compound & functional & result \\
\hline
10-nm-thick Ba-doped Ga₁₈In₁₈N₃₆ & VASP (PBE+U) & level above the valence edge 1.042 eV; log10 of the SRH lifetime -9.99 s; log10 of the internal quantum efficiency at 10 A/cm² -2.29 % \\
400-nm-thick C-containing Ga₂₁In₁₅N₃₆ with a background doping of 1 × 10¹⁷ cm⁻³ & VASP (HSE06 on PBE+U geometries) & level above the valence edge 0.7872 eV; open-circuit voltage 1.37 V \\
C center in Ga₃₂In₄N₃₆ & VASP (PBE) & level above the valence edge 0.3638 eV; log10 of the hole capture coefficient -5.19 cm³/s; DLTS peak temperature 156 K; radiative electron capture coefficient 1.41 10⁻¹³ cm³/s \\
20-nm-thick Ba-doped Ga₂₀In₁₆N₃₆ & VASP (HSE06 on PBE+U geometries) & level above the valence edge 1.094 eV; barrier to electron capture 0.0251 eV; log10 of the SRH lifetime -9.60 s; internal quantum efficiency at 1000 A/cm² 0.346 % \\